Computed values

| Compound | Symmetry | System | Method | Remark | Result |
|---|---|---|---|---|---|
| C2 Sn1 Te1 Zr4 | P-6m2 | - | DFT (r2SCAN) | - | Bader partial charge averaged over Zr sites 1.65 e; Bader partial charge averaged over Sn sites -1.01 e; Bader partial charge averaged over C sites -2.22 e; Bader partial charge averaged over Te sites -1.14 e |
| Sn1 Sr5 Zn2 | I4/mcm | recoil-free γ-ray resonance absorption by tin-119 | DFT (r2SCAN) | - | Sn Mössbauer shift δ (w.r.t. CaSnO3 or SnO2) 1.88 mm/s |
| Mn1 Te5 | Cmmm | - | r2SCAN+rVV10 | elastically unstable | single-crystal elastic constant C11 68.7 GPa; single-crystal elastic constant C12 22.2 GPa; single-crystal elastic constant C13 6.5 GPa; single-crystal elastic constant C22 35.7 GPa; single-crystal elastic constant C23 0.0 GPa; single-crystal elastic constant C33 141 GPa |
| K1 Pb1 Sb1 | P6_3mc | - | PET-MAD-S 1.6+D3(BJ) (machine-learned potential) | - | minimum optical phonon frequency ω_min at the Γ point (imaginary modes negative) 33.16 cm-1; mean κ_lat (T = 300 K) 1.856 W m⁻¹ K⁻¹; κph(300 K) perpendicular to the c axis 2.127 W m⁻¹ K⁻¹; κL,c(300 K) 1.315 W m⁻¹ K⁻¹; Tr(κL)/3 at room temperature with zero isotopic mass variance 1.860 W m⁻¹ K⁻¹ |